Crystal & Space group & Method & Result \\
\hline
MgZn$_2$Cl$_6$ & Ibam & r2SCAN+rVV10 & n-type DOS effective mass 0.46 m_0; effective density of states at the conduction band edge at 300 K 7.8e+18 cm⁻³; energy separation between the two lowest conduction bands 0.95 eV; hole eff. mass 4.6 m_0; valence-band density-of-states effective mass 5.5 m_0; valence-band effective DOS at 300 K 3.2e+20 cm⁻³ \\
NaHoCl$_4$ & P2/c & r2SCAN+rVV10 & n-type DOS effective mass 2.7 m_0; effective density of states at the conduction band edge at 300 K 1.1e+20 cm⁻³; energy separation between the two lowest conduction bands 0.00 eV; hole eff. mass 5.1 m_0; valence-band density-of-states effective mass 8.2 m_0; valence-band effective DOS at 300 K 5.9e+20 cm⁻³ \\
TiS2 & P63/mmc & r2SCAN+rVV10 & n-type DOS effective mass 1.8 m_0; effective density of states at the conduction band edge at 300 K 5.9e+19 cm⁻³; energy separation between the two lowest conduction bands 0.16 eV; hole eff. mass 0.25 m_0; valence-band density-of-states effective mass 0.77 m_0; valence-band effective DOS at 300 K 1.7e+19 cm⁻³ \\
C$_7$H$_{12}$Cl$_3$NO$_4$S & P$\bar{1}$ & r2SCAN+rVV10 & n-type DOS effective mass 4.2 m_0; effective density of states at the conduction band edge at 300 K 2.2e+20 cm⁻³; energy separation between the two lowest conduction bands 0.03 eV; hole eff. mass 13 m_0; valence-band density-of-states effective mass 8.1 m_0; valence-band effective DOS at 300 K 5.8e+20 cm⁻³ \\
H$_2$Te$_2$S$_4$ & P1 & r2SCAN+rVV10 & n-type DOS effective mass 1.6 m_0; effective density of states at the conduction band edge at 300 K 5.2e+19 cm⁻³; energy separation between the two lowest conduction bands 0.62 eV; hole eff. mass 1.3 m_0; valence-band density-of-states effective mass 2.5 m_0; valence-band effective DOS at 300 K 1e+20 cm⁻³ \\
CmSiBO$_5$ & P3$_1$ & r2SCAN & n-type DOS effective mass 35 m_0; effective density of states at the conduction band edge at 300 K 5.2e+21 cm⁻³; energy of the next same-spin conduction band above the lowest conduction band 0.00 eV; exchange splitting between the conduction band minima of the two spin channels 0.02 eV; hole eff. mass 9.0 m_0; valence-band density-of-states effective mass 5.9 m_0 \\
LaPdBi & F$\bar{4}$3m & r2SCAN+rVV10 & n-type DOS effective mass 2.5 m_0; effective density of states at the conduction band edge at 300 K 1e+20 cm⁻³; energy separation between the two lowest conduction bands 1.58 eV; hole eff. mass 0.24 m_0; valence-band density-of-states effective mass 0.60 m_0; valence-band effective DOS at 300 K 1.2e+19 cm⁻³ \\
(NH$_4$)$_2$Mn(SO$_4$)F$_3$ & P2$_1$/c & r2SCAN+U+rVV10 & n-type DOS effective mass 18 m_0; effective density of states at the conduction band edge at 300 K 1.9e+21 cm⁻³; energy of the next same-spin conduction band above the lowest conduction band 0.00 eV; hole eff. mass 8.0 m_0; valence-band density-of-states effective mass 7.3 m_0; valence-band effective DOS at 300 K 4.9e+20 cm⁻³ \\
RbBaAs & Pnma & r2SCAN+rVV10 & n-type DOS effective mass 0.25 m_0; effective density of states at the conduction band edge at 300 K 3.2e+18 cm⁻³; energy separation between the two lowest conduction bands 0.54 eV; hole eff. mass 1.3 m_0; valence-band density-of-states effective mass 1.6 m_0; valence-band effective DOS at 300 K 4.9e+19 cm⁻³ \\
Na2In3GaBr6 & C2/m & r2SCAN+rVV10 & n-type DOS effective mass 0.62 m_0; effective density of states at the conduction band edge at 300 K 1.2e+19 cm⁻³; energy separation between the two lowest conduction bands 0.24 eV; hole eff. mass 0.45 m_0; valence-band density-of-states effective mass 0.68 m_0; valence-band effective DOS at 300 K 1.4e+19 cm⁻³ \\
BaSc$_2$F$_8$ & C2/m & r2SCAN & n-type DOS effective mass 11 m_0; effective density of states at the conduction band edge at 300 K 9.7e+20 cm⁻³; energy separation between the two lowest conduction bands 0.02 eV; hole eff. mass 16 m_0; valence-band density-of-states effective mass 17 m_0; valence-band effective DOS at 300 K 1.8e+21 cm⁻³ \\
Ag7S2BrCl2 & Imm2 & r2SCAN & n-type DOS effective mass 0.29 m_0; effective density of states at the conduction band edge at 300 K 3.9e+18 cm⁻³; energy separation between the two lowest conduction bands 1.07 eV; hole eff. mass 1.5 m_0; valence-band density-of-states effective mass 3.9 m_0; valence-band effective DOS at 300 K 1.9e+20 cm⁻³ \\
LiTl2RuCl6 & P-3m1 & r2SCAN+rVV10 & n-type DOS effective mass 4.5 m_0; effective density of states at the conduction band edge at 300 K 2.4e+20 cm⁻³; energy of the next same-spin conduction band above the lowest conduction band 1.34 eV; hole eff. mass 6.2 m_0; valence-band density-of-states effective mass 8.5 m_0; valence-band effective DOS at 300 K 6.3e+20 cm⁻³ \\
TlAs$_4$O$_6$I & P6/mmm & r2SCAN+rVV10 & n-type DOS effective mass 0.75 m_0; effective density of states at the conduction band edge at 300 K 1.6e+19 cm⁻³; energy separation between the two lowest conduction bands 0.00 eV; hole eff. mass 0.91 m_0; valence-band density-of-states effective mass 2.2 m_0; valence-band effective DOS at 300 K 7.9e+19 cm⁻³ \\
CsKPbF$_6$ & P312 & r2SCAN & n-type DOS effective mass 1.4 m_0; effective density of states at the conduction band edge at 300 K 4.3e+19 cm⁻³; energy separation between the two lowest conduction bands 4.07 eV; hole eff. mass 13 m_0; valence-band density-of-states effective mass 17 m_0; valence-band effective DOS at 300 K 1.8e+21 cm⁻³ \\
Ba$_2$HgSbP & P2$_1$/m & r2SCAN+rVV10 & n-type DOS effective mass 1.7 m_0; effective density of states at the conduction band edge at 300 K 5.7e+19 cm⁻³; energy separation between the two lowest conduction bands 0.00 eV; hole eff. mass 0.18 m_0; valence-band density-of-states effective mass 0.31 m_0; valence-band effective DOS at 300 K 4.4e+18 cm⁻³ \\
BiAmO$_3$ & C2/m & r2SCAN & n-type DOS effective mass 6.8 m_0; effective density of states at the conduction band edge at 300 K 4.5e+20 cm⁻³; energy of the next same-spin conduction band above the lowest conduction band 0.00 eV; hole eff. mass 4.1 m_0; valence-band density-of-states effective mass 7.6 m_0; valence-band effective DOS at 300 K 5.2e+20 cm⁻³ \\
CoAlO$_3$ & R$\bar{3}$ & r2SCAN+U & n-type DOS effective mass 7.8 m_0; effective density of states at the conduction band edge at 300 K 5.4e+20 cm⁻³; energy separation between the two lowest conduction bands 0.12 eV; hole eff. mass 4.8 m_0; valence-band density-of-states effective mass 21 m_0; valence-band effective DOS at 300 K 2.5e+21 cm⁻³ \\
Sr$_2$ZnO$_2$Cl$_2$ & I4/mmm & r2SCAN & n-type DOS effective mass 0.44 m_0; effective density of states at the conduction band edge at 300 K 7.3e+18 cm⁻³; energy separation between the two lowest conduction bands 0.92 eV; hole eff. mass 0.74 m_0; valence-band density-of-states effective mass 2.0 m_0; valence-band effective DOS at 300 K 6.9e+19 cm⁻³ \\
EuGdCuO$_4$ & I4mm & r2SCAN & n-type DOS effective mass 2.6 m_0; effective density of states at the conduction band edge at 300 K 1e+20 cm⁻³; energy of the next same-spin conduction band above the lowest conduction band 0.22 eV; hole eff. mass 0.79 m_0; valence-band density-of-states effective mass 2.3 m_0; valence-band effective DOS at 300 K 8.9e+19 cm⁻³ \\
Na$_2$Cr$_2$SiS$_6$ & C2/m & r2SCAN & n-type DOS effective mass 4.1 m_0; effective density of states at the conduction band edge at 300 K 2.1e+20 cm⁻³; energy of the next same-spin conduction band above the lowest conduction band 0.02 eV; hole eff. mass 2.1 m_0; valence-band density-of-states effective mass 4.8 m_0; valence-band effective DOS at 300 K 2.6e+20 cm⁻³ \\
Ba2Cm(BO3)2Cl & P21/m & r2SCAN & n-type DOS effective mass 0.67 m_0; effective density of states at the conduction band edge at 300 K 1.4e+19 cm⁻³; energy of the next same-spin conduction band above the lowest conduction band 0.10 eV; hole eff. mass 4.2 m_0; valence-band density-of-states effective mass 4.6 m_0; valence-band effective DOS at 300 K 2.5e+20 cm⁻³ \\
SrUO4 & R-3m & r2SCAN & n-type DOS effective mass 14 m_0; effective density of states at the conduction band edge at 300 K 1.3e+21 cm⁻³; energy separation between the two lowest conduction bands 0.12 eV; hole eff. mass 1.9 m_0; valence-band density-of-states effective mass 6.4 m_0; valence-band effective DOS at 300 K 4e+20 cm⁻³ \\
BaFeAtO$_6$ & P312 & r2SCAN+U & n-type DOS effective mass 0.82 m_0; effective density of states at the conduction band edge at 300 K 1.9e+19 cm⁻³; energy of the next same-spin conduction band above the lowest conduction band 0.59 eV; hole eff. mass 10 m_0; valence-band density-of-states effective mass 12 m_0; valence-band effective DOS at 300 K 1.1e+21 cm⁻³ \\